Computed values

Within r2SCAN, Y₃Pt₃Ga₈ (No. 12) is found to have a ρ_calc of 9.27 g cm⁻³, a cohesive energy of 4.59 eV atom⁻¹ and a D(E_F) of 0.302 per eV per atom.
KMgAl₂P₃ (No. 131) was studied in r2SCAN, where its ρ_calc equals 2.13 g cm⁻³ and its cohesive energy equals 3.52 eV atom⁻¹.
Within PBEsol, zinc-blende BAs (+2% biaxial strain in the (001) plane) is found to have a ρ_calc of 5.063 g cm⁻³, a mean nearest-neighbor separation of 2.091 angstrom, a d_min(B–first shell) of 2.091 angstrom, a distance from boron to the furthest atom in its first coordination sphere of 2.091 angstrom and a strain along the (001) plane normal of -1.058 %. As measured, unstrained BAs (zincblende, F-43m) has a density of 5.22 g/cm³ (300 K).
NbC (No. 194) was studied in r2SCAN, where its ρ_calc equals 7.34 g cm⁻³, its E_compound − E_competing phases equals 384 meV/atom, its cohesive energy equals 7.28 eV atom⁻¹ and its D(E_F) equals 0.42 per eV per atom. Experimentally, NbC (Fm-3m) has a density of 7780 kg/m³ (298 K). Experimentally, NbC (NaCl type, Fm-3m) has a cohesive energy of 8.16 eV per atom.
Within r2SCAN, ZrBeP₂ (No. 156) is found to have a ρ_calc of 3.88 g cm⁻³, an E_compound − E_competing phases of 148 meV/atom, a cohesive energy of 4.87 eV atom⁻¹ and a D(E_F) of 0.13 per eV per atom.
Within PBEsol, Sb₂AlP₃ (No. 119) is found to have a ρ_calc of 4.056 g cm⁻³, a mean nearest-neighbor separation of 2.505 angstrom, a cell length a of 3.816 angstrom, a lattice constant c of 20.44 angstrom and an average nearest-neighbor distance at the 4-coordinate Sb site of 2.671 angstrom.
V(OH)₃ (No. 9) was studied in r2SCAN, where its ρ_calc equals 3.21 g cm⁻³, its E_compound − E_competing phases equals 33 meV/atom and its cohesive energy equals 4.48 eV atom⁻¹.
Within r2SCAN, KBaZn₂Ge₂ (No. 164) is found to have a ρ_calc of 4.54 g cm⁻³, an E_compound − E_competing phases of 77 meV/atom and a D(E_F) of 0.58 per eV per atom.
rock-salt VC (Fm-3m) was studied in r2SCAN, where its ρ_calc equals 5.87 g cm⁻³, its cohesive energy equals 6.68 eV atom⁻¹ and its D(E_F) equals 0.54 per eV per atom. Experiment gives VC (Fm-3m) a density of 5.77 g/cm³ (face-centred cubic) and a cohesive energy of 6.93 eV per atom (NaCl type).
Within r²SCAN+rVV10, YBrCl4 (P21) is found to have a ρ_calc of 3.36 g cm⁻³, an E_compound − E_competing phases of 8 meV/atom and a cohesive energy of 3.68 eV atom⁻¹.
Within r2SCAN, Li₃LaAs₂ (No. 164) is found to have a ρ_calc of 4.45 g cm⁻³, an E_compound − E_competing phases of -19 meV/atom and a cohesive energy of 3.58 eV atom⁻¹.
Within r²SCAN+rVV10, defect chalcopyrite MnGa₂Se₄ is found to have a ρ_calc of 4.92 g cm⁻³, an E_compound − E_competing phases of -9 meV/atom and a cohesive energy of 3.68 eV atom⁻¹.